First-principles data

At the r²SCAN level, DyAu₂Si₂ in I4/mmm, tetragonal shows an average Bader volume of Dy of 16.9 Å3, an average Bader volume of Au of 21.6 Å3 and an average Bader volume of Si of 15.6 Å3.
At the GGA-PBEsol level, dilithium sulfide in Pnma, orthorhombic (-1% biaxial strain in the (100) plane) shows a calculated minimum direct band gap of 3.962 eV.
According to r²SCAN, Zr₂Zn₂Al in Cmmm, orthorhombic has a calculated density of 6.34 g/cm^3, a decomposition energy (negative if stable) of 20 meV/atom, a crystal binding energy relative to isolated atoms of 4.01 eV/atom and a D(E_F) of 0.43 per eV per atom.
At the PET-OMAD-S+D3(BJ) (machine-learned potential) level, In₃Al₃Sb₂As₄ in P3m1, trigonal shows an atomic volume of 26.7 Å³ per atom.